DFT results

With r2SCAN, we obtain for Li8InO6 (R-3, rhombohedral) an energy above the ground-state hull of 59 meV/atom, an E_coh of 3.99 eV/atom, a DOS at the Fermi level of 0.46 per eV per atom, a γ_bare of 16.5 mJ/(mol K²) and a theoretical density of 3.30 g/cc.